{"formula": "tetragonal TiHf3H8", "sg": "I4/mmm, no. 139", "xc": "TPSS", "remark": "doubtful: it includes the strain energy of another functional's geometry", "energy of mixing from TiH2 and HfH2 in the I4/mmm structure [meV/atom]": 1.902}